crystal & space group & theory & result \\
\hline
ordered TaPdGe0.5Si0.5 & Pmc2_1 & r2SCAN+rVV10 & cell volume 182.4 Å³; number of atoms in the cell 12 \\
Ca4AsBiO & I4mm & AM05 & unit cell volume (14 atoms) 343.0 Å³ \\
AgCuSF6 & P1 & r2SCAN+rVV10 & unit cell volume (72 atoms) 949.0 Å³ \\
Rb2K2Au4SeS3 & Imm2 & DFT-PBEsol & conventional cell volume 692.0 Å³; number of atoms in the cell 24 \\
aluminium orthophosphate & I-4 & PET-OMat-S (machine-learned potential) & volume of the conventional unit cell 193.2 Å³; number of atoms in the cell 12 \\
ZrNbCN & P4/mmm & DFT-PBEsol & unit-cell volume (4 atoms) 45.72 Å³ \\
Mg5AgZn2 & I4/mcm & DFT (r2SCAN) & cell volume 620.8 Å³; number of formula units Z 4 \\
KTlS3 & Cmc2_1 & PET-OMAD-S (machine-learned potential) & unit cell volume (Z = 4) 508.7 Å³ \\